Computed values

1. Ba3Sc4O9 [R-3]: HSE06 calculated smallest direct gap 5.377 eV
2. S3Se3Te2Zn8 [P3m1, trigonal], neutral missing S atom (V_S) (site 2 of 3), 48-atom cell, μi = μi(pure element): PBEsol formation energy 3.83 eV
3. Ga2MgS4 [P-42m, tetragonal]: r2SCAN energy above hull 23 meV/atom, cohesive energy 3.80 eV/atom, density 3.15 g/cm³
4. Br9Cs3In2 [P63/mmc, hexagonal]: r2SCAN and r2SCAN+rVV10 electronic permittivity 3.28, ionic permittivity 3.35, refractive index 1.81, birefringence 0.018, reflectance below the gap 0.083, electronic polarisability 50.2 Å³ per formula unit
5. TiAgAu [P4/nmm]: r2SCAN colour CIELAB (L*) 82, colour CIELAB (a*) 2, colour CIELAB (b*) 4, colour CIELAB (C*) 4
6. Sr2SiF8 [C2/m], +3% uniaxial strain along [001]: SevenNet-l3i5 (machine-learned potential) energy relative to the unstrained cell 3.892 meV/atom, uniaxial stress, positive in tension 2.720 GPa
7. Al2As2In3Sb3 [Cm, monoclinic], +2% (001) biaxial strain: HSE06 calculated band gap 0.72 eV
8. Ca4NSb2 [I4/mmm, tetragonal]: r2SCAN+rVV10 formation energy -1.21 eV/atom
9. FePSe [P21/c, monoclinic]: r2SCAN + SOC (remark: The undoped crystal's own electrons and holes change the coefficient by 10 μV/K or more up to 10¹⁸ per cm³ at 300 K, up to 10²⁰ at 600 K and up to 10²⁰ at 900 K, and the second set's often at heavier doping and lower temperature too. Those values, of which some even have their sign reversed, hang on the gap, and on giving electrons and holes the same relaxation time. r2SCAN usually makes a gap too narrow. HSE06 gives these bands a gap of 0.94 eV) undoped Seebeck coefficient (300 K) 91 μV/K, undoped Seebeck coefficient (600 K) 27 μV/K, undoped Seebeck coefficient (900 K) -16 μV/K
10. CrGd6S14Si2 [P1, triclinic]: HSE06 calculated least direct gap 1.69 eV
11. Al2Ge4O11 [P-1, triclinic]: r2SCAN+D4 shear modulus 35 GPa, Young's modulus 86 GPa
12. sphalerite TeZn, substitutional Ir on the Zn site (Ir_Zn), site fraction 1/16: PBEsol (remark: doubtful: the cell isn't fully relaxed) net spin moment of the cell 1.889 μB, largest spin moment on one atom 0.807 μB
13. TiNiSn [P63/mmc]: HSE06 density of states within about 0.2 eV of the Fermi level 0.648 states/eV per atom
14. Ag2GeHgSe2Te2 [C2, monoclinic]: r2SCAN + SOC (remark: The undoped crystal's own electrons and holes change the coefficient by 10 μV/K or more up to 10¹⁸ per cm³ at 300 K, up to 10¹⁹ at 600 K and up to 10²⁰ at 900 K, and the second set's often at heavier doping and lower temperature too. Those values, of which some even have their sign reversed, hang on the gap, and on giving electrons and holes the same relaxation time. r2SCAN usually makes a gap too narrow. HSE06 gives these bands a gap of 0.46 eV) undoped conductivity over relaxation time (third, 300 K) 0.033 ×10¹⁸ per Ω m s, undoped conductivity over relaxation time (third, 600 K) 0.43 ×10¹⁸ per Ω m s, undoped conductivity over relaxation time (third, 900 K) 1.6 ×10¹⁸ per Ω m s
15. AgAlSiTe4 [I-4, tetragonal]: HSE06 + SOC undoped conductivity over relaxation time (a, 900 K) 0.00026 ×10¹⁸ per Ω m s, undoped conductivity over relaxation time (c, 900 K) 0.00035 ×10¹⁸ per Ω m s
16. Co6Mg3Al2Si [Immm], at 1.5 GPa: PBEsol volume 11.7 Å³/atom
17. Al2Ge2O8Sr [C2/c, monoclinic]: HSE06 calculated band gap 5.77 eV
18. Al3BaSi [I4mm, tetragonal]: r2SCAN states at the Fermi level per eV per atom of its element (Ba 5d) 0.41, states at the Fermi level per eV per atom of its element (Al 3p) 0.19, states at the Fermi level per eV per atom of its element (Si 3p) 0.20
19. (11-20)-oriented BeHgS4Zn2 surface [R3m, rhombohedral], 3.8 Å thick: PBEsol surface energy 0.28 J/m2
20. Co3Sn2Zr2 [R3m, rhombohedral]: r2SCAN net magnetic moment 0.00 μB/atom
21. Zr2FeNi3 [R-3m]: r2SCAN absorption of a small sphere in water (400 to 700 nm) 12 μm²/μm³, absorption of a small sphere in water (700 to 1350 nm) 4.0 μm²/μm³
22. bcc Fe [Im-3m], +3% biaxial strain in the (110) plane, other dimensions held: PBEsol orbital moment of the most magnetic element 0.050 μB, energy relative to the unstrained cell 26.65 meV/atom, mean in-plane stress, positive in tension 12.19 GPa
23. Pt3Cu2 [P-3m1]: r2SCAN formation energy -0.14 eV/atom
24. Ce2CoIn8 [P4/mmm]: r2SCAN nearest neighbours (Co–In) 2.74 Å, nearest neighbours (In–In) 2.87 Å, nearest neighbours (Ce–In) 3.27 Å